cubic Ir6Zn2B [Fm-3m, #225], (311) facet by r²SCAN -> surface energy 2.33 J/m2
tetragonal Mg2HfAu3 [P4/mmm, #123] by r²SCAN -> states at the Fermi level per eV per atom of its element (Hf 5d) 1.03, states at the Fermi level per eV per atom of its element (Au 5d) 0.078
tetragonal CaRu2GaP [I4mm, #107] by r²SCAN -> colour CIELAB (L*) 73, colour CIELAB (a*) -4, colour CIELAB (b*) 3, colour CIELAB (C*) 5
tetragonal PtSe [P42/mmc, #131] by HSE06 + SOC -> undoped Seebeck coefficient with scattering by density of states (600 K) -600 μV/K, undoped Seebeck coefficient with scattering by density of states (900 K) -461 μV/K
tetragonal Co3GeO4 [I-42m, #121] by HSEsol -> net moment 0.92 μB/atom
SrLaFeTiO6 [F-43m] by r²SCAN+U -> electrons per atom (filled shells, Ti 3d) 1.9, band centre from the valence band top (filled shells, Ti 3d) -3.51 eV, electrons per atom (filled shells, O 2p) 5.1, band centre from the valence band top (filled shells, O 2p) -2.45 eV
α-quartz SiO2 [P3221, #154], substitutional Hf impurity at the Si site complexed with interstitial H by r²SCAN -> transition level above valence band (+1/-1) 3.95 eV
tetragonal MgCdSe2 [I-42d, #122] by r²SCAN (remark: signs depend on the cell's orientation) -> second-harmonic coefficient (d14) 12.7 pm/V
tetragonal HfNb2S [P4/nmm, #129] by r²SCAN -> bulk modulus 87 GPa
LiInS2 [R-3m] by v2-sregTM (remark: doubtful) -> hole mass (harmonic mean over directions) 0.737 m_e
monoclinic C4H9N3O2 [P21/c, #14] by r²SCAN+rVV10 -> electrons per atom (filled shells, N 2p) 3.8, band centre from the valence band top (filled shells, N 2p) -4.93 eV
Y6Ru5Cu [Cmmm] by r²SCAN -> absorption of a small sphere in water (400 to 700 nm) 20 μm²/μm³, absorption of a small sphere in water (700 to 1350 nm) 6.4 μm²/μm³
tetragonal Mg5Ag3 [I4/mmm, #139] by r²SCAN -> interband ε2 (0.5 eV) 49, interband ε2 (0.75 eV) 18, interband ε2 (1 eV) 11, interband ε2 (1.25 eV) 11, interband ε2 (1.5 eV) 28, interband ε2 (2 eV) 23
Co2MnSi (110) [Fm-3m]/Ca3PN (110) [Pm-3m] by r²SCAN+rVV10 -> shortest distance across 1.69 Å, interface dipole 2.68 eV
hexagonal YScO3 [P63/mmc, #194], electron carriers by HSE06 + SOC -> highest power factor over relaxation time (300 K) 20 ×10¹⁰ W/(m K² s), highest power factor over relaxation time (600 K) 38 ×10¹⁰ W/(m K² s), highest power factor over relaxation time (900 K) 57 ×10¹⁰ W/(m K² s)
monoclinic NdBiI6 [C2, #5] by r²SCAN+rVV10 shifted to the HSE06 gap -> refractive index at long wavelengths 2.31, electronic permittivity 5.33, refractive index at 589 nm 2.48, birefringence at long wavelengths 0.035, birefringence at 589 nm 0.049, Abbe number 10
cubic CaMnF6 [Fm-3m, #225] by SCAN -> largest spin moment on one atom 2.693 μB
LaAgZnF6 [P42nm] by r²SCAN -> field gradient Vzz (Ag) -3.84 ×10²¹ V/m², field gradient's asymmetry (Ag) 0.54, field gradient Vzz (La) 8.51 ×10²¹ V/m², field gradient's asymmetry (La) 0.47, quadrupole coupling size (La) 42.4 MHz, highest NQR line (La) 8.87 MHz
hexagonal Ta2Mn3Si [P63/mmc, #194] by r²SCAN -> resistivity times mean free path along worst axis 21.1 ×10⁻¹⁶ Ω m²
orthorhombic Ca2Co2Rh3B4 [Fmmm, #69] by r²SCAN (remark: metallic, and in good metals electrons carry most of the heat) -> electronic thermal conductivity by Wiedemann Franz at 300 K 21 W/(m K), bulk over shear modulus 1.75, longitudinal sound speed 6.76 km/s, transverse sound speed 3.85 km/s, mean sound speed 4.28 km/s, Debye temperature 547 K, minimum lattice thermal conductivity 1.5 W/(m K)
Cu3GeO2(PO4)2 [P21/m], neutral Ge vacancy, Ge-rich by r²SCAN -> unrelaxed formation energy 10.55 eV, change of net moment 2 μB
WSe2 [P63mc], at 600 K by r²SCAN+rVV10 -> median speed (heat carriers along the worst direction) 1.1 km/s, median lifetime (heat carriers along the worst direction) 49 ps
C24H26N8 [P-1] by r²SCAN+rVV10 -> computed band gap 2.53 eV
tetragonal Ca2Sm2MgMn4As4O4 [I4/mmm, #139] by r²SCAN -> energy of formation -1.99 eV/atom
hexagonal SrAuSn [P-6m2, #187] by r²SCAN -> states at Fermi level with spin-orbit coupling 0.30 per eV per atom
tetragonal Na2Mg2SbP [P4mm, #99] by r²SCAN -> nearest neighbours (Mg–P) 2.65 Å, nearest neighbours (Mg–Sb) 2.84 Å, nearest neighbours (Na–P) 3.02 Å, nearest neighbours (Na–Sb) 3.06 Å
rhombohedral InAl4N5 [R-3m, #166] by r²SCAN -> lowest optical phonon at the zone centre (negative if imaginary) 122.3 cm⁻¹, mean lattice thermal conductivity at 300 K 18.37 W/(m K), lattice thermal conductivity across the c axis at 300 K 21.50 W/(m K), lattice thermal conductivity along the c axis at 300 K 12.13 W/(m K), mean lattice thermal conductivity at 300 K with a single isotope of each element 18.39 W/(m K)
Y6NiRu5 [Immm] by r²SCAN -> mean Bader charge (Y) 1.50 e, mean Bader charge (Ni) -1.16 e, mean Bader charge (Ru) -1.57 e
Al2O3 [Pna21] by r²SCAN -> isochoric specific heat at 298 K 0.776 J/(g K)
cubic PbTe2 [Pa-3, #205] by r²SCAN+rVV10 -> density 6.77 g/cm³, energy above competing phases 69 meV/atom, cohesive energy 2.96 eV/atom
CaGeO3 perovskite [Pnma, #62], at 300 K by r²SCAN -> median free path (heat carriers) 32 nm, median speed (heat carriers) 4.1 km/s, median lifetime (heat carriers) 7.4 ps
SrPt2Sb2 [P4/nmm] by r²SCAN -> states at the Fermi level 0.51 per eV per atom